Calculated properties

compound & space group & case & functional & remark & (−1/0) charge transition level above the VBM [eV] & (−1/0) charge transition level below the CBM [eV] \\
\hline
monoclinic PtCdGeO$_{5}$ & C2/c, #15 & lithium-for-cadmium substitution & r2SCAN with HSE06 band edges & further charges may be stable & 0.57 & 1.79 \\